Calculated properties

Formula & Space group & Theory & Result \\
\hline
Ca$_2$Ir$_4$GeSi$_3$ & P$\bar{4}$m2, No. 115 & DFT (r2SCAN) & formation energy relative to the convex hull 53 meV atom⁻¹; cohesive energy per atom 5.96 eV atom⁻¹; DOS at E$_F$ 0.43 per eV per atom; bare electronic specific heat coefficient γ 10.1 mJ/(mol K²); crystallographic density D$_x$ 9.83 g cm⁻³; formation energy with SOC -0.887 eV atom⁻¹ \\
BiIrTe & P213 & DFT (r2SCAN) & molar heat capacity at constant volume at 50 K 27.9 J/(mol K); molar heat capacity at constant volume at 100 K 55.2 J/(mol K); molar heat capacity at constant volume at 200 K 69.0 J/(mol K); molar heat capacity at constant volume at 298 K 72.0 J/(mol K); molar heat capacity at constant volume at 600 K 74.1 J/(mol K); molar heat capacity at constant volume at 1000 K 74.7 J/(mol K) \\